Within HSE06, the Zr_La defect in amorphous La0.2Al0.2O0.6 (remark: this method failed its lab check; a learned potential made the glass) is found to have a standard deviation over sites of the +1/0 transition level above the valence band edge of 0.20 eV, a standard deviation over sites of the 0/-1 transition level above the valence band edge of 0.28 eV and a standard deviation over sites of the +1/-1 transition level above the valence band edge of 0.17 eV.

Within HSE06, interstitial Br in amorphous ZrO2 (remark: this method failed its lab check; a learned potential made the glass) is found to have a standard deviation over sites of the +1/0 transition level above the valence band edge of 0.37 eV, a standard deviation over sites of the 0/-1 transition level above the valence band edge of 0.25 eV and a standard deviation over sites of the +1/-1 transition level above the valence band edge of 0.26 eV.

The C_i defect in amorphous Al0.5N0.5 was studied in HSE06 (remark: this method failed its lab check in oxides; a learned potential made the glass), where its standard deviation over sites of the +2/+1 transition level above the valence band edge equals 0.39 eV, its standard deviation over sites of the +1/0 transition level above the valence band edge equals 0.40 eV, its standard deviation over sites of the 0/-1 transition level above the valence band edge equals 0.19 eV, its standard deviation over sites of the -1/-2 transition level above the valence band edge equals 0.34 eV, its standard deviation over sites of the +2/0 transition level above the valence band edge equals 0.20 eV and its standard deviation over sites of the 0/-2 transition level above the valence band edge equals 0.23 eV.

Within HSE06, the Sn_Hf defect in amorphous Hf0.3333O0.6667 (remark: this method failed its lab check; a learned potential made the glass) is found to have a standard deviation over sites of the 0/-1 transition level above the valence band edge of 0.37 eV, a standard deviation over sites of the -1/-2 transition level above the valence band edge of 0.16 eV and a standard deviation over sites of the 0/-2 transition level above the valence band edge of 0.13 eV.

Within HSE06, the S_Si defect in amorphous Si0.3333O0.6667 (remark: this method failed its lab check; a learned potential made the glass; HSE06 spreads holes too much in silica) is found to have a standard deviation over sites of the +2/+1 transition level above the valence band edge of 0.55 eV, a standard deviation over sites of the +1/0 transition level above the valence band edge of 0.27 eV, a standard deviation over sites of the 0/-1 transition level above the valence band edge of 0.19 eV and a standard deviation over sites of the +2/0 transition level above the valence band edge of 0.33 eV.

The Y_Al defect in amorphous Al0.25Si0.125O0.625 was studied in HSE06 (remark: this method failed its lab check; a learned potential made the glass; HSE06 spreads holes too much in silica), where its standard deviation over sites of the +1/0 transition level above the valence band edge equals 0.33 eV.

Within HSE06, interstitial N in amorphous SrTiO3 (remark: this method failed its lab check; a learned potential made the glass) is found to have a standard deviation over sites of the 0/-3 transition level above the valence band edge of 0.28 eV and a standard deviation over sites of the +1/-3 transition level above the valence band edge of 0.22 eV.